DFT results

When Bi$_3$Zr$_4$ (I-43d) is calculated with r²SCAN, the energy above the convex hull is 46 meV/atom, the cohesive energy E$_c$ is 4.65 eV atom⁻¹, the density of states at the Fermi level is 0.75 per eV per atom, the band-structure Sommerfeld coefficient γ$_{band}$ is 12.32 mJ/(mol K²), the crystallographic density D$_x$ is 9.59 g/cm^3 and the SOC-corrected formation energy is -0.387 eV atom⁻¹.
We ran r²SCAN on Au$_3$Sn$_2$Sr$_3$ (Cmcm) and found that its energy above the convex hull is 83 meV/atom, its cohesive energy E$_c$ is 3.50 eV atom⁻¹, its density of states at the Fermi level is 0.54 per eV per atom, its band-structure Sommerfeld coefficient γ$_{band}$ is 10.16 mJ/(mol K²), its crystallographic density D$_x$ is 8.17 g/cm^3 and its SOC-corrected formation energy is -0.743 eV atom⁻¹.
We ran r²SCAN on Pd$_2$Sc$_2$Si$_3$ (Cmcm) and found that its energy above the convex hull is 30 meV/atom, its cohesive energy E$_c$ is 5.20 eV atom⁻¹, its density of states at the Fermi level is 0.48 per eV per atom, its band-structure Sommerfeld coefficient γ$_{band}$ is 7.84 mJ/(mol K²) and its crystallographic density D$_x$ is 5.60 g/cm^3.
When CoGe$_4$Ni$_3$ (Pm) is calculated with r²SCAN, the energy above the convex hull is 0.0 meV/atom, the cohesive energy E$_c$ is 4.50 eV atom⁻¹, the density of states at the Fermi level is 0.31 per eV per atom, the band-structure Sommerfeld coefficient γ$_{band}$ is 5.76 mJ/(mol K²) and the crystallographic density D$_x$ is 8.29 g/cm^3.
When Cu$_7$In$_3$Y$_2$ (P2/m) is calculated with r²SCAN, the energy above the convex hull is 68 meV/atom, the cohesive energy E$_c$ is 3.81 eV atom⁻¹, the density of states at the Fermi level is 0.43 per eV per atom, the band-structure Sommerfeld coefficient γ$_{band}$ is 12.1 mJ/(mol K²) and the crystallographic density D$_x$ is 7.78 g/cm^3.
When Nb5CrRu10B4 (P4/m) is calculated with r²SCAN, the energy above the convex hull is 0.0 meV/atom, the cohesive energy E$_c$ is 6.64 eV atom⁻¹, the density of states at the Fermi level is 0.30 per eV per atom, the band-structure Sommerfeld coefficient γ$_{band}$ is 14.4 mJ/(mol K²) and the crystallographic density D$_x$ is 10.03 g/cm^3.
When La5Mg2Ru3 (I213) is calculated with r²SCAN, the energy above the convex hull is 0.0 meV/atom, the cohesive energy E$_c$ is 4.48 eV atom⁻¹, the density of states at the Fermi level is 0.41 per eV per atom, the band-structure Sommerfeld coefficient γ$_{band}$ is 9.6 mJ/(mol K²) and the crystallographic density D$_x$ is 6.81 g/cm^3.
When Ag$_6$Cl$_{12}$Nb (R-3) is calculated with r2SCAN+rVV10, the energy above the convex hull is 30 meV/atom, the cohesive energy E$_c$ is 3.11 eV atom⁻¹, the density of states at the Fermi level is 0.47 per eV per atom, the band-structure Sommerfeld coefficient γ$_{band}$ is 20.9 mJ/(mol K²) and the crystallographic density D$_x$ is 4.36 g/cm^3.